Computed values

We ran strained cells' stresses (r²SCAN+rVV10) on Ag3CuSi2Te6 in P1 (temperature: 300, bands: hse06, carriers: holes, doping: 19) and found that its longitudinal modulus, as AMSET was given it is 71 GPa.